Calculated properties

TiRhIrIn (F-43m, no. 216) was studied in r²SCAN, where its reflectance (450 nm) equals 51 %, its reflectance (550 nm) equals 45 %, its reflectance (633 nm) equals 50 % and its reflectance (650 nm) equals 51 %.
Within r²SCAN, Th3Ni5 (P-62m, no. 189) is found to have a reflectance (450 nm) of 54 %, a reflectance (550 nm) of 56 %, a reflectance (633 nm) of 53 % and a reflectance (650 nm) of 53 %.
Ba2Au3Sn (Pmm2) was studied in r²SCAN, where its reflectance (450 nm) equals 47 %, its reflectance (550 nm) equals 39 %, its reflectance (633 nm) equals 45 % and its reflectance (650 nm) equals 46 %.
Within r²SCAN, Y8GaP3Se4 (R-3m, no. 166) is found to have a reflectance (450 nm) of 30 %, a reflectance (550 nm) of 22 %, a reflectance (633 nm) of 24 % and a reflectance (650 nm) of 25 %.
NbS3 (P21/m, no. 11) was studied in r2SCAN+rVV10, where its reflectance (450 nm) equals 27 %, its reflectance (550 nm) equals 38 %, its reflectance (633 nm) equals 41 % and its reflectance (650 nm) equals 42 %.
Dy4Rh7Ge6 (Im-3m) was studied in r²SCAN, where its reflectance (450 nm) equals 44 %, its reflectance (550 nm) equals 56 %, its reflectance (633 nm) equals 56 % and its reflectance (650 nm) equals 56 %.
BaNi2In5 (Immm) was studied in r²SCAN, where its reflectance (450 nm) equals 55 %, its reflectance (550 nm) equals 50 %, its reflectance (633 nm) equals 54 % and its reflectance (650 nm) equals 56 %.
Within r²SCAN, LaAg7Al5 (Imm2, no. 44) is found to have a reflectance (450 nm) of 59 %, a reflectance (550 nm) of 64 %, a reflectance (633 nm) of 66 % and a reflectance (650 nm) of 66 %.
Sc2Nb3Si3 (Amm2, no. 38) was studied in r²SCAN, where its reflectance (450 nm) equals 48 %, its reflectance (550 nm) equals 52 %, its reflectance (633 nm) equals 54 % and its reflectance (650 nm) equals 54 %.
Within r²SCAN, YCu4Al8 (I4/mmm, no. 139) is found to have a reflectance (450 nm) of 67 %, a reflectance (550 nm) of 65 %, a reflectance (633 nm) of 63 % and a reflectance (650 nm) of 63 %.
Pd8Sb2S (C2/m, no. 12) was studied in r²SCAN, where its reflectance (450 nm) equals 46 %, its reflectance (550 nm) equals 48 %, its reflectance (633 nm) equals 52 % and its reflectance (650 nm) equals 53 %.
Ti2VPt (P42/mmc, no. 131) was studied in r²SCAN, where its reflectance (450 nm) equals 57 %, its reflectance (550 nm) equals 64 %, its reflectance (633 nm) equals 68 % and its reflectance (650 nm) equals 69 %.
MgAgAl (Amm2, no. 38) was studied in r²SCAN, where its reflectance (450 nm) equals 75 %, its reflectance (550 nm) equals 74 %, its reflectance (633 nm) equals 76 % and its reflectance (650 nm) equals 76 %.
Within r²SCAN, CaCu4Sn2 (I4/mcm) is found to have a reflectance (450 nm) of 55 %, a reflectance (550 nm) of 54 %, a reflectance (633 nm) of 51 % and a reflectance (650 nm) of 50 %.
SrPdPtBi2 (P21/m, no. 11) was studied in r2SCAN+rVV10, where its reflectance (450 nm) equals 38 %, its reflectance (550 nm) equals 46 %, its reflectance (633 nm) equals 52 % and its reflectance (650 nm) equals 53 %.
ordered Zr0.5Ti0.5AuGe2 (P4mm, no. 99) was studied in r²SCAN, where its reflectance (450 nm) equals 55 %, its reflectance (550 nm) equals 61 %, its reflectance (633 nm) equals 60 % and its reflectance (650 nm) equals 60 %.